crystal, symmetry, functional, result
Rb2LiNp2S6, C2/m, r²SCAN+rVV10, quadrupole coupling size (Li) 0.032 MHz; highest NQR line (Li) 0.016 MHz
N₂ScTi₂, "Immm, no. 71", DFT-r2SCAN, quadrupole coupling size (Ti) 25.5 MHz; highest NQR line (Ti) 5.28 MHz; field gradient Vzz (N) -0.76 ×10²¹ V/m²; field gradient's asymmetry (N) 0.42; quadrupole coupling size (N) 0.376 MHz; highest NQR line (N) 0.322 MHz
BaMnSe₃, "C2/c, no. 15", r²SCAN+rVV10, quadrupole coupling size (Mn) 11.2 MHz; highest NQR line (Mn) 3.12 MHz
NbPtZn, Immm, DFT-r2SCAN, quadrupole coupling size (Zn) 8.16 MHz; highest NQR line (Zn) 2.39 MHz
Cr₂MoPt₈, "C2/m, no. 12", DFT-r2SCAN, quadrupole coupling size (Cr) 4.72 MHz; highest NQR line (Cr) 2.46 MHz
Br₆CaCsY, "P3̄1c, no. 163", r²SCAN+rVV10, quadrupole coupling size (Ca) 0.022 MHz; highest NQR line (Ca) 0.005 MHz; field gradient Vzz (Y) -0.96 ×10²¹ V/m²; field gradient's asymmetry (Y) 0.00; field gradient Vzz (Br) -6.75 ×10²¹ V/m²; field gradient's asymmetry (Br) 0.99
GaNb₂Ru₃, "P4/mmm, no. 123", DFT-r2SCAN, quadrupole coupling size (Ga) 17.1 MHz; highest NQR line (Ga) 8.53 MHz
Ba₂GaPPd₆, "R3̄m, no. 166", DFT-r2SCAN, quadrupole coupling size (Ga) 66.0 MHz; highest NQR line (Ga) 33.0 MHz; field gradient Vzz (P) 1.69 ×10²¹ V/m²; field gradient's asymmetry (P) 0.00
Bi₂La₂O₁₂Ti₃, "Fmm2, no. 42", DFT-r2SCAN, quadrupole coupling size (Bi) 461 MHz; highest NQR line (Bi) 76.6 MHz
MgMnO₈P₂Sr, "P1̄, no. 2", r²SCAN+U, quadrupole coupling size (Mg) 10.4 MHz; highest NQR line (Mg) 3.11 MHz; field gradient Vzz (Mn) -4.22 ×10²¹ V/m²; field gradient's asymmetry (Mn) 0.90; quadrupole coupling size (Mn) 33.7 MHz; highest NQR line (Mn) 9.06 MHz
Sc3PdAl3Si2, P-62m, DFT-r2SCAN, quadrupole coupling size (Al) 4.93 MHz; highest NQR line (Al) 1.43 MHz; field gradient Vzz (Si) -2.49 ×10²¹ V/m²; field gradient's asymmetry (Si) 0.00
RbNaO, P4/nmm, DFT-r2SCAN, quadrupole coupling size (Na) 1.52 MHz; highest NQR line (Na) 0.762 MHz; field gradient Vzz (O) 0.25 ×10²¹ V/m²; field gradient's asymmetry (O) 0.00; quadrupole coupling size (O) 0.155 MHz; highest NQR line (O) 0.046 MHz
CdO₆PuRh, "P3̄1c, no. 163", r²SCAN+U, quadrupole coupling size (O) 4.77 MHz; highest NQR line (O) 1.35 MHz
Mg₂PdSi, "P6₃/mmc, no. 194", DFT-r2SCAN, quadrupole coupling size (Pd) 110 MHz; highest NQR line (Pd) 33.1 MHz; field gradient Vzz (Si) 5.82 ×10²¹ V/m²; field gradient's asymmetry (Si) 0.00
BiCeNSe₂, "P4/nmm, no. 129", r²SCAN+rVV10, quadrupole coupling size (N) 0.314 MHz; highest NQR line (N) 0.235 MHz
F₆InKSi, "P312, no. 149", DFT-r2SCAN, quadrupole coupling size (In) 6.61 MHz; highest NQR line (In) 1.10 MHz; field gradient Vzz (Si) 0.116 ×10²¹ V/m²; field gradient's asymmetry (Si) 0.00; field gradient Vzz (F) 12.1 ×10²¹ V/m²; field gradient's asymmetry (F) 0.13